formula  method  remark  interfacial distance [Å]
gold(001) coating on calcium fluoride (110)  r²SCAN+rVV10  -  2.74
chromium(110) coating on yttrium orthoaluminate (001)  r²SCAN+rVV10  -  1.63
tantalum(110) coating on Hf-terminated strontium hafnate (010)  r²SCAN+rVV10  -  2.23
ruthenium aluminide (110) coating on beryllium oxide (101̄0)  r²SCAN+rVV10  -  2.26
Au(111) on SiO2(0001) (quartz structure)  r²SCAN+rVV10  -  3.17
titanium nitride (001) coating on K-terminated potassium magnesium fluoride (001)  r²SCAN+rVV10  the interface didn't stay intact  2.26
Sb(0001) on Si2N2O(010) (sinoite structure)  r²SCAN+rVV10  -  2.09
rhenium(0001) coating on barium tungstate (001)  r²SCAN+rVV10  -  1.81
tin(100) coating on rock salt-structured tantalum nitride (110)  r²SCAN+rVV10  -  2.12
Zr(0001) on Hf-ended SrHfO3(101) (orthorhombic perovskite structure)  r²SCAN+rVV10  -  1.31
gold(111) coating on magnesium tungstate (1̄11)  r²SCAN+rVV10  -  2.43
zirconium(0001) coating on Zr-terminated strontium zirconate (010)  r²SCAN+rVV10  -  1.41
aluminum(001) coating on zinc aluminate (001)  r²SCAN+rVV10  -  1.36